Simulation summary

| Compound | Symmetry | System | Method | Remark | Result |
|---|---|---|---|---|---|
| Au2Zn2Zr | Cmcm, orthorhombic | - | r²SCAN | - | (ρλ)_max (worst transport axis) 31.3 ×10⁻¹⁶ Ω m² |
| IrLaNiPSn | P4/nmm, tetragonal | - | r²SCAN | - | density of states at the Fermi level with spin-orbit coupling 0.38 per eV per atom |
| Pm-3m ErMg(100) on P-3m1 La2O3(01-11) | - | - | r2SCAN+rVV10 | this method failed a lab check: work of separation | work of separation W_sep 1.65 J/m^2 |
| Ge2H4O2SSe | Pc, monoclinic | at 1 GPa | HSE06+D3 | - | unit cell dimension a 5.563 Å; unit cell dimension b 6.193 Å; c-axis length 8.610 Å; ρ_calc 3.451 g cm⁻³; mean NN distance 1.605 Å; smallest first-neighbour distance of hydrogen 1.507 Å |